Simulation summary

compound; symmetry; system; method; result
Zr2N2S; P-3m1; gap: own, wavelength: 589, thickness: 500; DFT-r2SCAN; "calculated offset of the absorption edge above Eg 1.40 eV; calculated Kane parameter Ep for the transition across the lowest direct bandgap 0.01 eV; n(589 nm) 3.25; birefringence at a wavelength of 589 nm 0.108"
SbPO₄; P2₁/m, monoclinic; -; an independent-particle absorption spectrum (r²SCAN, shifted to G0W0's gap); calculated offset of the absorption edge above Eg 0.42 eV
IrVO₄; P2₁, monoclinic; gap: HSE06, wavelength: 589, thickness: 500; an independent-particle absorption spectrum (r²SCAN+rVV10, shifted to HSE06's gap); "calculated offset of the absorption edge above Eg 0.07 eV; polarization anisotropy of the absorption onset 0.06 eV; linear absorption coefficient at a wavelength of 589 nm 33.82 per μm; maximum theoretical power conversion efficiency (PCE) of a solar absorber layer 500 nm thick 31.4 %; n(589 nm) 4.26; birefringence at a wavelength of 589 nm 0.786"
NH₄In₂I₃; P3m1, trigonal; gap: HSE06, wavelength: 1064, thickness: 500; an independent-particle absorption spectrum (r²SCAN, shifted to HSE06's gap); "calculated offset of the absorption edge above Eg 0.22 eV; n(1064 nm) 2.49; birefringence at a wavelength of 1064 nm 0.038"
K₂AuBi; Cmcm, orthorhombic; gap: HSE06, wavelength: 589, thickness: 500; an independent-particle absorption spectrum (r²SCAN+rVV10, shifted to HSE06's gap); "calculated offset of the absorption edge above Eg 0.35 eV; polarization anisotropy of the absorption onset 0.34 eV; linear absorption coefficient at a wavelength of 589 nm 10.54 per μm; maximum theoretical power conversion efficiency (PCE) of a solar absorber layer 500 nm thick 21.9 %; n(589 nm) 4.57; birefringence at a wavelength of 589 nm 2.431"
CaSiN₂; Pna2₁, orthorhombic; gap: HSE06, wavelength: 589, thickness: 500; an independent-particle absorption spectrum (r²SCAN+rVV10, shifted to HSE06's gap); "calculated offset of the absorption edge above Eg 0.27 eV; n(589 nm) 2.11; birefringence at a wavelength of 589 nm 0.019"
SrCrO₂; P4/mmm, tetragonal; gap: own, wavelength: 589, thickness: 500; r²SCAN+U+rVV10; "calculated offset of the absorption edge above Eg 0.58 eV; calculated Kane parameter Ep for the transition across the lowest direct bandgap 0.64 eV; n(589 nm) 2.65; birefringence at a wavelength of 589 nm 0.970"
ordered GeSe₀.₅S₀.₅; Pmn2₁, orthorhombic; gap: HSE06, wavelength: 589, thickness: 500; an independent-particle absorption spectrum (r²SCAN+rVV10, shifted to HSE06's gap); "calculated offset of the absorption edge above Eg 0.45 eV; polarization anisotropy of the absorption onset 0.42 eV; linear absorption coefficient at a wavelength of 589 nm 3.78 per μm; maximum theoretical power conversion efficiency (PCE) of a solar absorber layer 500 nm thick 20.7 %; n(589 nm) 4.13; birefringence at a wavelength of 589 nm 0.161"